Q: What does r²SCAN + spin-orbit coupling give for negative charge carriers (e⁻) in defect chalcopyrite CdGa2S4 (#82)?
A: The S (600 K, doping 1e+18 cm⁻³) is -402 μV/K, the S (600 K, doping 1e+19 cm⁻³) is -212 μV/K and the S (600 K, doping 1e+20 cm⁻³) is -71 μV/K.

Task: estimate the DFT-r2SCAN result for LaRh2ZnSi (#129).
Answer: intraband plasma frequency 3.94 eV, rms electron group velocity at E_F 5.55 ×10⁵ m/s, ρ_0 × λ 18.0 ×10⁻¹⁶ Ω m², minimum plasma energy ħω_p 3.80 eV, maximum plasma frequency 4.01 eV and product of bulk resistivity and mean free path (ρ_0λ) along the optimal axis 16.8 ×10⁻¹⁶ Ω m²